Calculated properties

When Fe2AgOF5 in #51 is calculated with r2SCAN+U, the maximum local magnetic moment is 3.94 μ_B, the magnetization is 0.00 T and the energy of the lowest non-ferromagnetic order relative to the ferromagnetic state is -183 meV per magnetic atom.

When VCr2F6 in #136 is calculated with r2SCAN+U+rVV10 (remark: the magnetic order is undecided), the maximum local magnetic moment is 3.15 μ_B, the magnetization is 0.30 T and the energy of the lowest non-ferromagnetic order relative to the ferromagnetic state is -4.4 meV per magnetic atom.

We ran r²SCAN on Heusler SnMnCu2 and found that its maximum local magnetic moment is 3.98 μ_B, its magnetization is 0.81 T, its absolute spin polarisation at the Fermi level is 21 % and its energy of the lowest non-ferromagnetic order relative to the ferromagnetic state is 110 meV per magnetic atom. In the lab, it shows an ordered moment of 4.1 μB (Heusler, for Mn) and a saturation moment per atom of 1.03 μB (Heusler, 0 K).

We ran r²SCAN on MnZnSe2 in #115 and found that its maximum local magnetic moment is 4.24 μ_B, its magnetization is 0.00 T and its energy of the lowest non-ferromagnetic order relative to the ferromagnetic state is -91 meV per magnetic atom.